Computed values

r2SCAN+U predicts that Sr3Cr2O6 [I4/mmm] has an rms vibrational amplitude of strontium along a single axis at T = 298 K of 0.076 Å, an rms vibrational amplitude of chromium along a single axis at T = 298 K of 0.059 Å and an rms vibrational amplitude of oxygen along a single axis at T = 298 K of 0.088 Å.

r2SCAN predicts that YPd7Sb2 [I4/mmm] has an ε_2 at 3 eV excluding the intraband (Drude) term of 12 and an ε_2 at 5 eV excluding the intraband (Drude) term of 7.1.

r2SCAN predicts that Mg5Zn4Sn [P4/mmm] has an absorption cross section per particle volume (C_abs/V) for a small sphere immersed in water, 400 to 700 nm of 8.3 μm²/μm³ and an absorption cross section per particle volume (C_abs/V) for a small sphere immersed in water, 700 to 1350 nm of 1.0 μm²/μm³.

r2SCAN+rVV10 predicts that I-42d CdSnAs2(110) on P63/mmc WSe2(0001) has a W_sep of 0.256 J m⁻², a shortest nearest-neighbour distance across the interface of 3.34 Å and an interfacial dipole energy of 0.0571 eV.

r2SCAN+SOC gives electrons in RhSbSe [P213] (remark: The undoped crystal's own electrons and holes change the coefficient by 10 μV/K or more up to 10¹⁸ per cm³ at 600 K and up to 10¹⁹ at 900 K, and the second set's often at heavier doping and lower temperature too. Those values, of which some even have their sign reversed, hang on the gap, and on giving electrons and holes the same relaxation time. r2SCAN usually makes a gap too narrow. HSE06 gives these bands a gap of 1.13 eV) a S at carrier concentration 1e+18 cm⁻³ and T = 600 K of -716 μV/K, a S at carrier concentration 1e+19 cm⁻³ and T = 600 K of -568 μV/K, a S at carrier concentration 1e+20 cm⁻³ and T = 600 K of -370 μV/K and a S at carrier concentration 1e+21 cm⁻³ and T = 600 K of -176 μV/K.

at 0 K, r2SCAN predicts that BaNdAlO4 [I4mm] has a maximum clamped Pockels coefficient r^S of 10.96 pm/V, a largest clamped electro-optic figure of merit n³r/ε with ε along the field of 2.81 pm/V and a maximum clamped electro-optic figure of merit n³r of 96.0 pm/V.

r2SCAN predicts that Ti3Cu2Zn3 [Immm] (remark: metallic, and in good metals electrons carry most of the heat) has a bulk/shear modulus ratio of 2.03, a longitudinal sound velocity of 5.52 km/s, a transverse acoustic velocity of 3.01 km/s, an average sound velocity of 3.36 km/s, a θ_Debye of 412 K and a κ_min of 1.1 W m⁻¹ K⁻¹.

r2SCAN+rVV10 gives Sr2CuZrSe5 [Cmc21] a Sr 4d contribution to N(E_F) in states per eV per Sr atom of 0.042, a Cu 3d contribution to N(E_F) in states per eV per Cu atom of 0.68, a Zr 4d contribution to N(E_F) in states per eV per Zr atom of 0.17 and a Se 4p contribution to N(E_F) in states per eV per Se atom of 0.47.

r2SCAN+rVV10 predicts that Cs3Sr2CaCl9 [P-3m1] has a mean Cs Bader volume of 42.1 Å3, a mean Sr Bader volume of 17.7 Å3, a mean Ca Bader volume of 12.6 Å3 and a mean Cl Bader volume of 36.8 Å3.

G0W0 from r2SCAN predicts that SrBiCdFeO6 [P21] (start: r²SCAN) has a r2SCAN+G0W0 band gap of 1.05 eV, a smallest direct QP gap between same-spin bands from single-shot GW on r2SCAN of 1.05 eV, a spin splitting of the conduction band edge (r2SCAN+G0W0) of 0.00 eV and a valence band edge spin splitting (G0W0 on r2SCAN) of 0.00 eV.

r2SCAN+U predicts that cobaltkieserite (CoSO4·H2O) (for T = 300 K) has a phonon frequency at 90% of cumulative κ_lat (grain size 100 nm) of 219 cm^-1.

TASK predicts that perovskite TlMnF3 has an electron band mass of 0.51 m_e.

r2SCAN gives Li10SiP2Se12 [P42mc] (uniaxially strained by -1% along [100]) a calculated electronic band gap of 1.83 eV.

r2SCAN+rVV10 gives Y2OTe2 [C2/m] an electron mass parallel to the b-axis of 0.19 m_e, a conduction-band effective mass at 3° from the c axis of 0.29 m_e and a m_n* at 3° to the bc-plane normal of 4.4 m_e.

r2SCAN gives the (111) surface of CuNi2O4 [Fd-3m] a surface energy γ of 1.29 J m⁻².

r2SCAN gives the (001) facet of CoRu [Pmma] (Co termination above Ru) a sphere-integrated magnetisation of the outermost cobalt atoms of 1.99 μB and a sphere-integrated magnetisation of the outermost ruthenium atoms of 0.31 μB.